Computed values

crystal & symmetry & theory & remark & magnetic moment [μB/formula unit] \\
\hline
EuZrB2O6 & P6_3/m, #176 & DFT (r2SCAN) & the magnetic order is undecided & 7.0 \\
In2Au3Pr & P6_3/mmc, #194 & DFT (PBEsol) & 4f moments left out & 0.00 \\